- LaZn3As3 [P-3m1]: DFT-r2SCAN unit cell volume 627.5 Å³, number of atoms in the cell 28, volume per atom 22.41 Å³
- Nb2VN3 [P-6m2]: DFT-r2SCAN unit-cell volume (Z = 2) 122.9 Å³, volume per atom 10.24 Å³
- NbTa2VSe8 [P-1]: DFT-PBEsol (remark: not the ground state) unit cell volume 248.8 Å³, number of formula units Z 1
- Cu6ZnSn [P-6m2]: DFT-r2SCAN volume of the conventional unit cell 103.7 Å³, number of atoms in the cell 8, volume per atom 12.96 Å³
- TlS [R3m]: DFT-r2SCAN unit cell volume (hexagonal axes) 303.8 Å³, number of atoms in the cell 12
- MoC [Immm]: DFT-r2SCAN unit-cell volume (Z = 12) 251.3 Å³, volume per atom 10.47 Å³
- Ta17Sb3Se4 [Cmm2]: DFT-r2SCAN unit cell volume 929.8 Å³, number of atoms in the cell 48
- Ga4BN4As [R3m]: rev-vdW-DF2 cell volume V (hexagonal axes) 382.9 Å³, number of formula units Z 3
- V2O [P-3m1]: MACE-MPA-0 (machine-learned potential) volume of the unit cell (Z = 1) 40.38 Å³
- Ni4PtSi3 [R3]: DFT-PBE unit cell volume (hexagonal axes, Z = 3) 291.5 Å³
- MnSbF8 [P2_1]: DFT-r2SCAN unit cell volume 307.2 Å³, number of formula units Z 2
- CaMgSi2O6 diopside: DFT-r2SCAN unit-cell volume (Z = 4) 439.6 Å³
- Sc2Ni3Pt3 [Pmmm]: DFT-r2SCAN unit-cell volume 113.8 Å³, number of formula units Z 1
- CuPtS2 [P4_2/m]: r²SCAN+rVV10 unit cell volume (16 atoms) 267.5 Å³, volume per atom 16.72 Å³
- AgTaS2 [P6_3/mmc]: r²SCAN+rVV10 cell volume V (8 atoms) 149.1 Å³
- CI2Se4 [Pna21]: rVV10 (remark: doubtful: it relaxed to a cell whose proportions differ from the given one's by over 8%) unit cell volume (28 atoms) 844.5 Å³
- Ba2SiGeTe6 [P1]: SevenNet-l3i5 (machine-learned potential) cell volume 385.2 Å³, number of formula units Z 1, volume per atom 38.52 Å³
- HgZnO2 [P3m1]: revPBE unit cell volume 184.5 Å³, number of formula units Z 3
- LaCo2Zn5 [Immm]: SevenNet-l3i5 (machine-learned potential) volume of the unit cell (16 atoms) 264.8 Å³
- La4AuSi5O18 [P1]: DFT-r2SCAN unit cell volume (28 atoms) 403.2 Å³, volume per atom 14.40 Å³
- double perovskite Sr2YSbO6: DFT-r2SCAN volume of the unit cell (20 atoms) 281.2 Å³
- La2MgSiO6 [R-3]: DFT-HSE06 unit cell volume (hexagonal axes, 30 atoms) 330.0 Å³
- Cs2SnF4 [Cmcm]: DFT-r2SCAN volume of the unit cell (28 atoms) 728.0 Å³
- Pt3P4 [P2_1/c]: r²SCAN+rVV10 volume of the conventional unit cell (70 atoms) 1102 Å³, volume per atom 15.75 Å³